[PBEsol] BaAg₂Pb₂ (I4/mmm): E_f = -0.3 eV atom⁻¹
[r²SCAN+rVV10] (110)-oriented ordered AgIn₀.₅Ga₀.₅Se₂ surface (I-4), AgGaSe₂ termination above Se, from the bulk band edges: surface electron affinity (EA) = 5.1 eV